| Formula | Symmetry | Functional | Result |
|---|---|---|---|
| LaCu3Al2 | Cmmm | DFT (r2SCAN) | unit-cell volume 202.2 Å³; number of formula units Z 2 |
| Ir3Li | P4/mmm | SevenNet-l3i5 (machine-learned potential) | unit-cell volume (4 atoms) 56.50 Å³ |
| AlP3N4 | Pmm2 | PBE+D3(BJ) | unit-cell volume (8 atoms) 90.54 Å³ |
| LaNiAs | P63/mmc | DFT-LDA | unit-cell volume (6 atoms) 116.6 Å³ |